DFT results

| compound | space group | theory | result |
|---|---|---|---|
| TiAg3 | I4/mmm | HSE06 | volume of the unit cell 139.3 Å³; number of formula units Z 2 |
| Zr48CoSi15 | P1 | r2SCAN | volume of the unit cell (Z = 1) 1321 Å³ |
| Nb12PtIn3 | Pmmm | r2SCAN | volume of the unit cell 293.0 Å³; number of formula units Z 1; volume per atom 18.31 Å³ |
| BaSr2Pb3SeS5 | Cm | r2SCAN | volume of the unit cell (Z = 2) 688.9 Å³ |
| W8AlB3 | P422 | PBEsol | volume of the unit cell 154.2 Å³; number of formula units Z 1 |
| Hf2CoN | Cmcm | HSE06 | volume of the unit cell 219.9 Å³; number of formula units Z 4; volume per atom 13.74 Å³ |
| ScAl2N3 | Immm | SevenNet-l3i5 (machine-learned potential) | volume of the unit cell (Z = 2) 114.4 Å³ |
| AlSBr | I2_12_12_1 | r2SCAN+rVV10 | volume of the unit cell 312.5 Å³; number of atoms in the cell 12 |
| V6Mo13N20 | P-31m | r2SCAN | volume of the unit cell (Z = 3) 1127 Å³ |
| VAu | P4/mmm | r2SCAN | volume of the unit cell (Z = 1) 31.96 Å³ |
| CaLu2AlO | P4/mmm | HSE06 | volume of the unit cell 101.8 Å³; number of atoms in the cell 5 |
| NiOsO4 | P2/c | r2SCAN | volume of the unit cell 122.3 Å³; number of atoms in the cell 12 |
| alpha-silicon nitride | P31c | GFN1-xTB (tight binding) | volume of the unit cell (Z = 4) 320.1 Å³; volume per atom 11.43 Å³ |
| AgSeO3 | P21/m | HISS | volume of the unit cell 248.6 Å³; number of formula units Z 4 |
| BaP3 | C2/m | AM05 | volume of the unit cell (Z = 4) 389.6 Å³ |
| CdHfPd2 | Fm-3m | BLYP | volume of the unit cell 297.1 Å³; number of formula units Z 4 |
| Li23N8H | P3m1 | HSE06 | volume of the unit cell 269.8 Å³; number of atoms in the cell 32 |
| BiPSe2I2 | Pm | PET-OMat-S+D3(BJ) (machine-learned potential) | volume of the unit cell 188.1 Å³; number of atoms in the cell 6 |
| AsSe2S3F | P1 | rVV10 | volume of the unit cell (Z = 1) 168.5 Å³ |
| sodium tetrachloromercurate | Cmmm | LDA | volume of the unit cell (Z = 2) 328.4 Å³ |
| diamond-cubic germanium | - | SevenNet-l3i5 (machine-learned potential) | volume of the unit cell (8 atoms) 190.1 Å³ |
| Ca3AgHg2Pb3 | P-6m2 | r2SCAN | volume of the unit cell 247.0 Å³; number of atoms in the cell 9 |
| lead selenide | P4/nmm | r2SCAN+rVV10 | volume of the unit cell (Z = 2) 113.5 Å³ |
| MnAl5 | Amm2 | PBEsol | volume of the unit cell (12 atoms) 169.4 Å³; volume per atom 14.12 Å³ |